DFT results

Calculations on Al incorporated on the Ti sublattice (AlTi) in anatase TiO2 with HSE06 yield an E(0/−) - E_VBM of 0.74 eV and an E_CBM - E(0/−) of 2.90 eV.
Calculations on P4/mmm PdHg(101) on P42/mnm TiO2(110) with r²SCAN+rVV10 with HSE06 band edges (remark: this method failed a lab check: a barrier's change between two metals on one substrate) yield an n-type Schottky barrier height of 0.52 eV and a p-type Schottky barrier height of 2.85 eV.